Computed values

Zn₀.₂₅Mg₀.₇₅Te (P6₃mc, #186), chemically disordered alloy by r2SCAN+rVV10 -> average Mg–Te nearest-neighbor distance 2.78 Å, average Zn–Te nearest-neighbor distance 2.66 Å
ZnWO₄(110) with a Ni₂Ge(001) overlayer by r2SCAN+rVV10 with HSE06 band edges (remark: this method failed a lab check: a barrier's change between two metals on one substrate) -> ΦBn 1.09 eV, ΦBp 3.25 eV
C₆Cl₂N₂S₄ (P2₁/c, #14), at 8 GPa by rVV10 -> calculated band gap 0.21 eV
Zr₂InAl (I4̄m2, #119), (100) facet, 10.4 Å thick film by BLYP -> DOS near EF (about ±0.2 eV) 0.853 states/eV per atom
RbPtO6I (P312) by r²SCAN -> wavenumber of the lowest-lying optical phonon at the Brillouin zone centre (negative if imaginary) 68.95 cm-1, average electronic part of the relative permittivity 3.701, mean long-wavelength refractive index 1.924, birefringence Δn (ne − no) -0.523
ScRuPtZn (Pmmm, #47) by r²SCAN -> scandium electric field gradient (Vzz) 0.80 ×10²¹ V/m², Sc-site field-gradient asymmetry parameter 0.78, absolute value of the nuclear quadrupole coupling constant of scandium 4.26 MHz, Sc NQR frequency ν_NQR (highest line) 0.853 MHz, ruthenium electric field gradient (Vzz) -6.23 ×10²¹ V/m²
melt-quenched amorphous IGTO (Sn:Ga:In = 46:34:20) by r2SCAN+rVV10 (remark: a learned potential made the glass) -> mass per unit volume 6.30 g/cm^3
CsLaHgCl₆ (P3̄1c, #163) by r2SCAN+rVV10 -> cesium electric field gradient (Vzz) -2.04 ×10²¹ V/m², Cs-site field-gradient asymmetry parameter 0.00, absolute value of the nuclear quadrupole coupling constant of cesium 0.169 MHz, Cs NQR frequency ν_NQR (highest line) 0.036 MHz, La-site field-gradient asymmetry parameter 0.00
CsNiPaTe₃ (P2₁/m, #11) by r2SCAN+rVV10 -> mean Bader charge on cesium atoms 0.77 e, mean Bader charge on nickel atoms -0.10 e, mean Bader charge on protactinium atoms 1.80 e, mean Bader charge on tellurium atoms -0.82 e
GaSiAsSe (R3m, #160) by HSE -> calculated band gap 1.27 eV
Ta₄V₃ (P6/mmm, #191), neutral Ta monovacancy (v_Ta) (14-fold site), vanadium-rich, 28 atoms/cell by PET-OMAD-S (machine-learned potential) -> formation energy 2.79 eV
Mg₂Cd₃Te₅ (I4̄m2, #119), +0.8% uniaxial deformation along [100] by WC -> energy relative to the unstrained structure 0.246 meV/atom, uniaxial stress (tension positive) 0.290 GPa
P41212 SiO2(001) on P41212 TeO2(100) by r2SCAN+rVV10 -> minimum interfacial distance 1.63 Å
La₂OSe₂ (Pnma, #62) by r2SCAN+rVV10 -> La RMS displacement per axis at 298 K 0.090 Å, O RMS displacement per axis at 298 K 0.092 Å, Se RMS displacement per axis at 298 K 0.100 Å
InGa₃NAs₃ (Pm, #6) by HSE -> average volume per atom 20.7 Å3/atom
Sc₄CPSe₂ (P2/m, #10) by r²SCAN -> unscreened Drude plasma energy 3.43 eV, unscreened plasma energy (minimum over polarisation directions) 2.89 eV, lowest plasmon energy 1.10 eV, width of the transparency window above the plasmon 0.08 eV, solar absorptance at zero transmittance 64 %, VLT (10 nm film) 38 %
Li2SrCu2As2 (R-3m) by r²SCAN -> lightness in the CIE L*a*b* color space 68, a* value 1, yellowness (b*) 1, C* value in CIELAB color space 1
Ti₂NbSn (P4/mmm, #123) by HSE -> DOS near EF (about ±0.2 eV) 0.471 states/eV per atom, average Fermi velocity 4.868 10⁵ m/s
Ag₂VGaO₄ (C2/m, #12) by r²SCAN -> average volume per atom 12.1 Å3/atom
Ba₂Ag₂HfSe₅ (C2/m, #12) by r2SCAN+rVV10 -> energy offset between the first and second valence bands 0.26 eV
SrAu₆In₂Al₂ (C2/m, #12) by r²SCAN -> Sr-4d N(EF) per eV per Sr atom 0.35, Au-5d N(EF) per eV per Au atom 0.080, In-5s N(EF) per eV per In atom 0.073, In-5p N(EF) per eV per In atom 0.48, Al-3p N(EF) per eV per Al atom 0.37
BaNiC₂ (P4₁, #76) by r2SCAN+rVV10 -> theoretical density 5.92 g/cm^3, formation energy ΔEcp relative to the most competing phases 62 meV/atom, E_coh 5.74 eV atom⁻¹
kappa-phase Hf₉Mo₄P by r²SCAN -> E_form -0.32 eV atom⁻¹
Co2C (Pnnm) by r²SCAN -> elastic constant C11 372 GPa, elastic constant C12 197 GPa, elastic constant C13 185 GPa, elastic constant C22 332 GPa, elastic constant C23 166 GPa, elastic constant C33 428 GPa
In₃GaSn₂ (Cmmm, #65) by r²SCAN (remark: metallic, and in good metals electrons carry most of the heat) -> ratio of bulk to shear moduli (K/G) 4.84, compressional wave velocity 2.86 km s⁻¹, shear-wave speed cs 1.15 km s⁻¹, average speed of sound 1.30 km s⁻¹, Debye temperature θD 130 K, minimum lattice thermal conductivity κ_min 0.32 W/m-K
C9H16N3O2P (P21) by r2SCAN+rVV10 -> mean Bader charge on carbon atoms 0.40 e, mean Bader charge on hydrogen atoms 0.06 e, mean Bader charge on phosphorus atoms 1.50 e, mean Bader charge on oxygen atoms -1.25 e, mean Bader charge on nitrogen atoms -1.20 e
anticotunnite Li₂S by BEEF-vdW -> E_form -1.37 eV atom⁻¹; vs expt.: Li2S (Fm-3m): formation enthalpy -441.4 kJ/mol, or -1.525 eV/atom (298.15 K)
CaIr₂GaSi (P4/nmm, #129) by r²SCAN -> average interband contribution to Im(ε) in the 800–2500 nm range 35
Ba₂ThTiS₆ (C2/m, #12) by r2SCAN+rVV10 -> E_form -2.13 eV atom⁻¹
infinite-layer LaNiO₂, -2.4% equibiaxial strain in (001), other strain components zero by HSE (remark: doubtful) -> wavenumber of the lowest-lying optical phonon at the Brillouin zone centre (negative if imaginary) -201.5 cm-1
C₂H₁₆N₄O₁₈P₂U₂ (P1̄, #2) by r2SCAN+rVV10 shifted to the HSE06 gap -> long-wavelength index of refraction 1.67, ion-clamped dielectric constant 2.79, 589 nm refractive index 1.69, optical anisotropy Δn in the long-wavelength limit 0.032, refractive-index anisotropy at 589 nm 0.038, constringence 42
YBO₃ (Cmcm, #63), neutral O monovacancy (V_O), 4c site (0, 0.88, 0.25), under O-rich conditions by r²SCAN -> formation energy 6.27 eV